Computed values

crystal, symmetry, experimental value, theory, remark, E_f [eV per atom]
BaZr2F11, No. 72, -, r2SCAN, -, -3.73
Ca4FeO5, C2/m, -, r2SCAN+U, -, -2.90
Tl3InV2Cl9, No. 12, -, r2SCAN+U+rVV10, -, -1.27
Ni2P (dinickel phosphide), No. 189, formation enthalpy = -44 kcal/mol (298 K), AM05, -, -0.58
Ca2PdCuN2, No. 47, -, MS1, doubtful: it includes the strain energy of another functional's geometry, -0.51
KSbS2, C2/c, -, r2SCAN+rVV10, -, -0.87
HfAg, P4/nmm, -, PBE+D3, -, -0.13
RbCa2CeCl8, No. 10, -, r2SCAN+U, -, -2.59
C14 ScMn2, No. 194, -, AM05, -, -0.17
Zr6PtIn2, P-62m, -, r2SCAN, -, -0.50
CaC2, I4/mmm, "formation enthalpy = -59.8 kJ/mol (C11, 298 K)", vdW-DF3-opt2, -, -0.07
LaNiSiN, No. 129, -, r2SCAN, -, -1.20